Computed values

1. RuInO4 (space group P2/c), (010) face, 11.4 Å thick film: r²SCAN (remark: not the ground state) surface energy 1.0 J m⁻²
2. TiIr2 (space group Immm), (110) surface: r²SCAN surface energy 2.0 J m⁻²